r2SCAN+rVV10 predicts that CsCuCl3 (cesium copper chloride) (P63, #173) has a magnetic moment per formula unit of 0.00 μB. PBEsol+SOC predicts that the Co-Ni compound Co3Ni2 (P4/mmm, #123) has a total magnetic moment of 6.24 μB/formula unit. DFT-r2SCAN gives Ti5Fe4Zn (P4/mmm) a total spin moment of 0.00 μB per formula unit. DFT-r2SCAN predicts that CePaO4 (cerium protactinium oxide) (R-3m, #166) has a net moment per formula unit of 0.00 μB. mBJ gives FeTaO4 (F222) a net moment of 0.00 μB/formula unit. DFT-r2SCAN gives ScMnAl2Si2 (P63/mmc) a magnetic moment of 0.05 μB/formula unit. PBE0 predicts that Ba3La8PtF32 (barium lanthanum platinum fluoride) (P1, #1) has a net magnetic moment of 0.00 μB/formula unit. r2SCAN+rVV10 predicts that EuSnBr4 (europium tin bromide) (R-3m, #166) (remark: the magnetic order is undecided) has a total spin moment of 6.99 μB/formula unit. DFT-HSE06 gives Sr2PbO4 (strontium lead oxide) (Pbam, #55) a magnetic moment of 0.00 μB/formula unit. HISS gives Y2Mn2FeCoGe4 (C222) (remark: another spin order may be lower) a net moment per formula unit of 12.44 μB. r2SCAN+U gives BeTi3B6O16 (R3m, #160) a net moment of 0.00 μB/formula unit. HISS predicts that FrCrSe2 (francium chromium selenide) (R-3m, #166) (remark: another spin order may be lower) has a magnetic moment of 3.0 μB per formula unit. DFT-r2SCAN gives KLiO2 (potassium lithium oxide) (Cmc21, #36) a net magnetic moment of 0.00 μB/formula unit. r2SCAN+rVV10 gives NdRu2Rh2B4 (neodymium ruthenium rhodium boride) (P-4, #81) (remark: 4f moments left out) a total spin moment of 0.00 μB per formula unit. r2SCAN+U gives BeVF5 (C2/c) a magnetic moment of 2.00 μB per formula unit. DFT-r2SCAN gives Ni16Ge15Te (Amm2) a magnetic moment of 0.00 μB per formula unit. DFT-r2SCAN gives Cs5Zr2Br2F11 (C2/m, #12) a net magnetic moment of 0.00 μB per formula unit. DFT-PBEsol gives the Tb-Pd-Au compound TbPd4Au (F-43m, #216) (remark: another spin order may be lower) a net moment per formula unit of 6.14 μB. GAM gives MnTe (manganese telluride) (Cmc21, #36) a magnetic moment of 0.00 μB per formula unit. vdW-DF2 gives WCrSi4C6 (P3m1) (remark: another spin order may be lower) a magnetic moment per formula unit of 1.94 μB. DFT-r2SCAN predicts that the Lu-Ta-Re-Os compound LuTa3ReOs3 (R-3m, #166) has a total magnetic moment of 0.00 μB per formula unit. DFT-r2SCAN gives the Mn-Co-Pt compound Mn2CoPt9 (P4/mmm, #123) a total spin moment per formula unit of 12.6 μB. DFT-PBE predicts that MnRu3Si3 (manganese ruthenium silicide) (Pnma, #62) (remark: another spin order may be lower) has a total moment μ_tot of 1.76 μB per formula unit. LDA (VWN) gives elpasolite Cs2KCoF6 (remark: other calculations of this phase find no net moment) a total spin moment of 4.0 μB per formula unit. OFR2 gives zinc-blende CuF a magnetic moment per formula unit of 0.07 μB. rev-vdW-DF2 predicts that monoclinic MgWO4 has a total spin moment per formula unit of 0.00 μB. DFT-r2SCAN predicts that Mn2Pd4GaSb (R-3m) has a net moment of 8.9 μB/formula unit. r2SCAN+rVV10 predicts that Ni8Zn (P-1) has a magnetic moment of 4.99 μB per formula unit. DFT-PBEsol gives LaCoSi (P4/nmm) (remark: the magnetic order is undecided) a total spin moment of 0.27 μB/formula unit. r2SCAN+rVV10 gives Ni4InSb (nickel indium antimonide) (P-6m2, #187) a total magnetic moment per formula unit of 0.00 μB. DFT-r2SCAN gives HfZrO (hafnium zirconium oxide) (P3m1, #156) a magnetic moment per formula unit of 0.00 μB. DFT-r2SCAN gives Mn2CrCGe (I4/mcm, #140) (remark: other calculations of this phase find no net moment) a magnetic moment of 5.55 μB/formula unit.